{"formula": "rhombohedral Zr₂Se₃", "sg": "R-3m", "xc": "r2SCAN+D4", "negative of the ratio of the real to the imaginary part of the permittivity at 633 nm": 0.25, "633 nm reflectivity [%]": 35, "solar-weighted absorptance of a planar surface [%]": 55}